Calculated properties

triclinic C10H15N3O8 (P1, no. 1) | r2SCAN+rVV10 | avg. Bader charge (C) 0.86 e | avg. Bader charge (H) 0.35 e | avg. Bader charge (O) -1.25 e | avg. Bader charge (N) -1.30 e
orthorhombic Ca3Ga2Ge2 (Immm, no. 71) | DFT-r2SCAN | elastic modulus c44 27.7 GPa | elastic modulus c55 41.7 GPa | elastic modulus c66 39.5 GPa
CdInGaSe2Te2 (C2) | DSH | theoretical Eg (direct) 2.057 eV
orthorhombic CuSSeY (Cmm2, no. 35) | r2SCAN+SOC | cell volume per atom 21.9 Å³/atom
monoclinic B5BaKO9 (P21/c, no. 14), for T = 300 K | DFT-r2SCAN | median free path of the heat carriers 11 nm | median vg (heat carriers) 2.1 km/s | median phonon scattering time for heat-carrying modes 5.1 ps
orthorhombic Mo5PtV6 (Immm, no. 71) | DFT-r2SCAN | ε2^inter(3 eV) 25 | ε2^inter(5 eV) 12
I4/mcm Mo2B(001) on Pnma La2TiO5(100) | r2SCAN+rVV10 with HSE06 band edges (remark: this method failed a lab check: a barrier's change between two metals on one substrate) | n-type Schottky barrier 1.20 eV | p-type Schottky barrier 3.89 eV
orthorhombic N3VZn2 (Cmc21, no. 36) | r2SCAN shifted to the HSE06 gap | theoretical E_onset − Eg 0.21 eV | direct absorption onset at α = 10 μm⁻¹ 3.33 eV | direct absorption coefficient at 589 nm 0.00 per μm | ideal solar cell efficiency for a 0.5 μm thick absorber with direct absorption only 10.0 %
Ti8PtSn2 (C2/m) | DFT-r2SCAN | Ti 3d projected DOS at the Fermi level (states/eV per Ti atom) 0.99 | Pt 5d projected DOS at the Fermi level (states/eV per Pt atom) 0.27 | Sn 5s projected DOS at the Fermi level (states/eV per Sn atom) 0.024 | Sn 5p projected DOS at the Fermi level (states/eV per Sn atom) 0.16
tetragonal CaIr2NbTi (I-4m2, no. 119) | DFT-r2SCAN | (ρλ)_c 15.21 10⁻¹⁶ Ω m²
triclinic Mg4O30Zr13 (P-1, no. 2) | DFT-r2SCAN | optical dielectric constant calculated with r2SCAN 4.47
trigonal BiLaO6Ti (P312, no. 149) | TASK | average electron effective mass 0.82 m0
LaSb3O9 (Cmcm) | DFT-r2SCAN | electric field gradient Vzz at La -32.9 ×10²¹ V/m² | EFG asymmetry parameter η at the La site 0.79 | La NQCC (absolute value) 164 MHz | maximum lanthanum nuclear quadrupole resonance (NQR) frequency 32.8 MHz
orthorhombic Ca2MgP2 (Cmc21, no. 36) | DFT-r2SCAN | cell volume per atom 23.6 Å³/atom
monoclinic Cu6NiSr2Zn (C2/m, no. 12) | DFT-r2SCAN | hyperbolic window width 0.00 eV | average interband ε₂ between 800 and 2500 nm 36
orthorhombic NbPd4Ta (Pmmm, no. 47) | DFT-r2SCAN | dNN(Pd–Pd) 2.78 Å | Ta–Pd nearest-neighbor distance 2.78 Å | Nb–Pd nearest-neighbor distance 2.79 Å